Computed values

monoclinic strontium vanadium oxide (SrV3O8) [C2/m] was studied in r2SCAN+U, where its magnetic moment equals 0.08 μB per atom.